formula	symmetry	system	functional	remark	result
AlBP2	R3m	-1.5% biaxial strain in the (11-20) plane	GGA-PBEsol	-	longitudinal wave speed c_L in a polycrystal 8.956 km/s; isotropic aggregate V_S 5.208 km/s; Debye temperature from elastic constants 690.5 K
ordered InTe0.5Se0.5	R3m	-	PBEsol+D3(BJ)	doubtful: the gap is so narrow that the bands may be inverted	CBM effective mass 0.07 m₀
GaAl2P2As	I-4m2	-	GFN1-xTB (tight binding)	-	isotropic shear modulus μ (Hill approximation) 34.75 GPa; VRH-averaged elastic modulus E 89.12 GPa; second-order elastic constant C11 122.0 GPa; second-order elastic constant C12 29.92 GPa; second-order elastic constant C13 52.77 GPa; second-order elastic constant C33 98.78 GPa
NaNbCl6	P21/c	sheet, number of layers: 2	PBE+D3(BJ)	-	cleavage energy E_cl 0.22 J m⁻²
InBN2	Pmmn	-	LDA	-	harmonic mean of the directional hole effective masses 0.313 m₀
hexagonal NiTe	-	-	RPBE	doubtful	Fermi velocity averaged over the Fermi surface 4.530 10⁵ m/s
SrRh2As2	P21/c	-	r²SCAN	-	crystallographic density D_x 7.28 g/cm3; signed distance to the hull of all other phases (positive above) -25 meV/atom; cohesive energy 4.58 eV/atom; D(E_F) 0.32 per eV per atom
Pd	-	(111) film, thickness ~9 Å, Co replacing the outermost Pd atoms	GGA-PBEsol	-	mean nearest-neighbor separation 2.536 Å; height difference Δz between the highest and lowest atoms 6.283 Å; nearest-neighbour distance from a substitution site to the rest of the slab 2.536 Å
rock-salt SnSb	Fm-3m	(110) surface, 17.2 Å film	GGA-PBE	doubtful: it includes the strain energy of another functional's geometry	surface energy σ 0.30 J m⁻²
MnGe4Te5	P3m1	-	r²SCAN	-	highest magnetic moment on any atom 4.04 Bohr magnetons; μ_0M 0.00 T; energy change from FM to the most stable non-FM ordering -356 meV per magnetic atom
GePH2	I41	-	r²SCAN	-	crystallographic density D_x 2.18 g/cm3; signed distance to the hull of all other phases (positive above) 86 meV/atom; cohesive energy 2.92 eV/atom
Ba2Ca2P2O	I4/mmm	-	r²SCAN+rVV10	-	crystallographic density D_x 4.04 g/cm3; signed distance to the hull of all other phases (positive above) -67 meV/atom; cohesive energy 4.63 eV/atom